Calculated properties

Compound & Space group & Functional & Average on-site harmonic force constant for sodium [N/m] & Average on-site harmonic force constant for strontium [N/m] & Average on-site harmonic force constant for boron [N/m] & Average on-site harmonic force constant for oxygen [N/m] \\
\hline
NaSrBO3 & P21/c & DFT (r2SCAN) & 78 & 106 & 631 & 291 \\